With r2SCAN, we obtain for Pd$_6$ScZr in P4/mmm (spin-orbit: if heavy) a ρ$_{ph}$(300 K) along the best-conducting direction (r2SCAN, SOC-corrected where applicable) of 6.29 μΩ-cm, a ratio of worst-direction to best-direction resistivity in r2SCAN, after any SOC correction of 1.25, a phonon-limited resistivity at 77 K from the Ziman formula (r2SCAN, including any spin-orbit correction) of 0.95 μΩ-cm, a phonon-limited TCR at room temperature (r2SCAN, including any SOC correction) of 0.366 % per K, a Drude transport lifetime τ$_{tr}$ at room temperature of 47.2 fs and a ħω_p (r²SCAN) of 3.92 eV.